Task: estimate the PBEsol + spin-orbit coupling result for Sc5Bi4Te (space group I4/m).
Answer: highest phonon energy 27 meV

Q: What does DFT (r2SCAN) give for SmRhGe (space group Pnma)?
A: The highest phonon energy is 27 meV.

Q: What does PBEsol on HSE06 bands give for negative charge carriers (e⁻) in hexagonal GeO$_2$?
A: The highest phonon energy is 118 meV.

Q: What does PBEsol on HSE06 bands give for negative charge carriers (e⁻) in zinc blende CdS?
A: The highest phonon energy is 36 meV.

Q: What does PBEsol on HSE06 bands give for electrons in chalcopyrite CuAlS2 (space group I-42d)?
A: The highest phonon energy is 61 meV.

Task: estimate the DFT (r2SCAN) result for ScRhSi (space group Pnma).
Answer: highest phonon energy 50 meV

Task: estimate the DFT (r2SCAN) result for Ba$_2$Sb (barium antimonide) (space group I4/mmm).
Answer: highest phonon energy 14 meV